First-principles data

Crystal; Space group; Functional; Result
Sr2HFCl2; P-4m2; GGA-PBEsol; "stiffness matrix element C33 69.59 GPa; stiffness matrix element C44 27.90 GPa; VRH Poisson's ratio 0.272; polycrystalline longitudinal sound velocity 4.665 km s⁻¹; transverse wave speed cT in a polycrystalline solid 2.609 km s⁻¹; θD^el 324.0 K"
PtCu2Au2; Cmmm; r²SCAN; "real permittivity ε′ at 633 nm -8.1; imaginary relative permittivity (2nk) at 633 nm 17"
SrCuPS4; I-4; r2SCAN+rVV10; splitting of the top two valence bands 0.44 eV
BiTe2Br4; P-1; r2SCAN+rVV10; "bulk-to-shear modulus ratio 3.32; longitudinal sound velocity vL 2.13 km s⁻¹; shear wave velocity 0.99 km s⁻¹; average speed of sound 1.11 km s⁻¹; ΘD 101 K; minimum lattice contribution to the thermal conductivity 0.21 W/m-K"